r²SCAN predicts that La2FeO4 (space group I4/mmm) has a unit cell volume (14 atoms) of 190.9 Å³ and a volume per atom of 13.64 Å³.
r²SCAN predicts that NbTaAsP (space group Pmm2) has a cell volume of 133.2 Å³ and a number of formula units Z of 2.
PBEsol gives wurtzite InN (space group P63mc) a volume of the unit cell (Z = 2) of 61.64 Å³.
r²SCAN predicts that hafnium aluminum carbide (Hf2Al3C4) (space group P6_3/mmc) has a unit cell volume of 211.1 Å³, a number of atoms in the cell of 18 and a volume per atom of 11.73 Å³.
HSEsol gives Bi7NbSi8O28 (space group P1) a volume of the unit cell of 573.3 Å³ and a number of formula units Z of 1.
r²SCAN gives Y2Sc2CSn2 (space group I4/mmm) a cell volume of 323.4 Å³ and a number of formula units Z of 2.
PBEsol predicts that Hf2IrNi3 (space group R-3m) has a unit-cell volume (hexagonal axes, Z = 3) of 253.1 Å³.
MACE-MPA-0 (machine-learned potential) predicts that calcium magnesium oxide (Ca2MgO3) (space group Immm) has a unit cell volume (Z = 2) of 152.5 Å³.
RPBE predicts that lonsdaleite elemental silicon has a cell volume of 82.97 Å³ and a number of atoms in the cell of 4.
PET-OMat-S (machine-learned potential) predicts that lutetium bismuth titanium oxide (LuBiTi2O6) (space group P4/mmm) has a volume of the unit cell (10 atoms) of 121.0 Å³.
r²SCAN+rVV10 predicts that monoclinic Cu2GeS3 (space group Cc) has a cell volume V (24 atoms) of 433.2 Å³.
r²SCAN gives SrGa intermetallic (space group Cmcm) a cell volume V of 250.2 Å³ and a number of formula units Z of 4.
PBEsol gives tantalum niobium molybdenum phosphide (Ta2Nb2MoP5) (space group P-6m2) a unit cell volume of 152.3 Å³ and a number of atoms in the cell of 10.
r²SCAN+rVV10 predicts that hafnium nickel germanide (Hf3Ni2Ge4) (space group C2/m) has a cell volume V of 286.3 Å³, a number of atoms in the cell of 18 and a volume per atom of 15.90 Å³.
HSE06 predicts that Sn2Si7Ge (space group Cm) has a cell volume V of 458.3 Å³, a number of formula units Z of 2 and a volume per atom of 22.92 Å³.
HSEsol predicts that HfSi3CGe3 (space group Pmm2) has a volume of the unit cell of 153.7 Å³ and a number of atoms in the cell of 8.